Simulation summary

Calculations on YLa4S (space group #166) with the learned potential PET-MAD, at its own relaxed structure and not DFT's yield an equilibrium volume predicted by a machine-learned interatomic potential of 34.70 A^3/atom, a formation energy ΔEf with structures relaxed and evaluated by a machine-learned interatomic potential of -0.655 eV/atom and a formation energy with respect to competing phases, with relaxations and energies from the same ML interatomic potential of 174 meV atom⁻¹. Calculations on TiMoHf2N4 (space group #139) with PBEsol yield a computed bandgap of 0.00 eV. With r²SCAN+rVV10, we obtain for ordered Zr0.5Ti0.5F3 (space group #148) a computed Eg^dir of 0.64 eV. With PBEsol+DMFT at 600 K, we obtain for CrRb2Br4 (space group #123) a magnetic-ion contribution to the states at the poorer edge of that gap of 64 %. With r²SCAN+rVV10, we obtain for NiAs-type PtSb a computed bandgap of 0.00 eV. In experiments on PtSb (P63/mmc), the band gap is 0 eV (B8_1, a metal, no gap). Calculations on TiSiO4 (space group F-43m) with MACE-MPA-0 (machine-learned potential) yield a bulk modulus of 105 GPa. With PET-MAD-S 1.6 (machine-learned potential), we obtain for ordered Si0.5Ge0.5 (space group #38) a lowest optical phonon frequency at Γ (imaginary shown as negative) of 77.48 cm^-1. With PBEsol, we obtain for AlIn2N3 (space group #164) (+2.4% [0001] uniaxial strain) a bulk modulus of 187 GPa. With r2SCAN, we obtain for CuNi4Eu (space group #194) a ΔEf of -0.12 eV/atom. Calculations on NiCoW2Si2 (space group #38) with r2SCAN yield a density ρ of 12.44 g/cm^3, an E_coh per atom of 6.17 eV/atom and a N(EF) of 0.46 per eV per atom. Calculations on VTa2Si6 (space group #21) with MACE-MPA-0 (machine-learned potential) yield a bulk modulus of 227 GPa. Calculations on PbHgF6 (space group R-3) with r²SCAN+rVV10 yield a net spin moment of 0.00 Bohr magnetons per atom. Calculations on SnLa2O2S3 (space group #36) with r2SCAN yield a density ρ of 5.24 g/cm^3, an E_hull (compound itself excluded from the hull) of -26 meV atom⁻¹ and an E_coh per atom of 5.58 eV/atom. When SnLa2O2S3 (orthorhombic) is measured, the density is 5.37 g/cm³ (single crystal, calculated from lattice parameters). Calculations on In2CdLu (space group #123) with r2SCAN yield a ΔEf of -0.40 eV/atom. Calculations on ZnCl2 (space group I-42d) with the Bethe-Salpeter equation (on r²SCAN's bands) yield a Bethe-Salpeter binding energy Eb of the first singlet exciton of 0.761 eV, an energy of the first bright exciton relative to the lowest singlet exciton of 0.000 meV, a splitting between the lowest singlet and the first non-dark singlet of 0.000 meV, a first bright exciton's total oscillator strength of 2.98 per nm³, an oscillator strength f of the lowest-energy bright exciton, maximized over light polarization of 8.9 per nm³ and a singlet–triplet energy gap ΔEST of 199.1 meV. With DD-r²SCANH with spin-orbit coupling, we obtain for TlPaF6 (space group R-3m) an Eg^dir − Eg (DD-r2SCANH) of 0.02 eV.